Computed values

* C2H8Br2Si2 [Pbca]: r2SCAN+rVV10 Vzz(Si) 8.80 ×10²¹ V/m², asymmetry parameter of the electric field gradient at Si 0.14, Vzz(C) 1.07 ×10²¹ V/m², asymmetry parameter of the electric field gradient at C 0.54, Vzz(Br) 40.5 ×10²¹ V/m², asymmetry parameter of the electric field gradient at Br 0.07
* RbNaTcF6 [P-31c]: r²SCAN Vzz(F) 10.3 ×10²¹ V/m², asymmetry parameter of the electric field gradient at F 0.08
* FeGaAl [Pmmm]: r²SCAN Vzz(Al) 6.30 ×10²¹ V/m², asymmetry parameter of the electric field gradient at Al 0.27, magnitude of the Al quadrupole coupling constant 22.3 MHz, max. NQR freq. (Al) 6.61 MHz
* SrHClF2 [P21/m]: r²SCAN Vzz(Sr) -1.42 ×10²¹ V/m², asymmetry parameter of the electric field gradient at Sr 0.21, magnitude of the Sr quadrupole coupling constant 10.5 MHz, max. NQR freq. (Sr) 1.74 MHz, Vzz(H) 1.64 ×10²¹ V/m², asymmetry parameter of the electric field gradient at H 0.01
* Nb12NiIn3 [Pmmm]: r²SCAN Vzz(Ni) 0.54 ×10²¹ V/m², asymmetry parameter of the electric field gradient at Ni 0.76, magnitude of the Ni quadrupole coupling constant 2.11 MHz, max. NQR freq. (Ni) 1.15 MHz
* TlPdGaF6 [P312]: r²SCAN Vzz(Tl) -6.47 ×10²¹ V/m², asymmetry parameter of the electric field gradient at Tl 0.00, Vzz(Ga) 0.84 ×10²¹ V/m², asymmetry parameter of the electric field gradient at Ga 0.00, magnitude of the Ga quadrupole coupling constant 3.48 MHz, max. NQR freq. (Ga) 1.74 MHz
* GdVO2(SeO3)2 [P2_1/m]: r²SCAN Vzz(V) -7.51 ×10²¹ V/m², asymmetry parameter of the electric field gradient at V 0.27, magnitude of the V quadrupole coupling constant 9.44 MHz, max. NQR freq. (V) 2.01 MHz
* La4SiTeSe2 [P2/m]: r2SCAN+rVV10 Vzz(Si) 0.24 ×10²¹ V/m², asymmetry parameter of the electric field gradient at Si 0.91, Vzz(Te) -2.65 ×10²¹ V/m², asymmetry parameter of the electric field gradient at Te 0.79
* Eu2Sc2Sn2O [I4/mmm]: r²SCAN Vzz(Eu) 3.57 ×10²¹ V/m², asymmetry parameter of the electric field gradient at Eu 0.00, magnitude of the Eu quadrupole coupling constant 78.0 MHz, max. NQR freq. (Eu) 23.4 MHz, Vzz(Sc) -1.12 ×10²¹ V/m², asymmetry parameter of the electric field gradient at Sc 0.03
* Sc3HfSi8 [Pmm2]: r²SCAN Vzz(Hf) 2.78 ×10²¹ V/m², asymmetry parameter of the electric field gradient at Hf 0.58, magnitude of the Hf quadrupole coupling constant 227 MHz, max. NQR freq. (Hf) 46.9 MHz
* Ba5IrAg2 [C2/c]: r²SCAN Vzz(Ag) 3.97 ×10²¹ V/m², asymmetry parameter of the electric field gradient at Ag 0.64
* SrCoIrGe2 [I-4m2]: r²SCAN Vzz(Sr) -4.97 ×10²¹ V/m², asymmetry parameter of the electric field gradient at Sr 0.01, magnitude of the Sr quadrupole coupling constant 36.6 MHz, max. NQR freq. (Sr) 6.10 MHz, Vzz(Co) -3.82 ×10²¹ V/m², asymmetry parameter of the electric field gradient at Co 0.07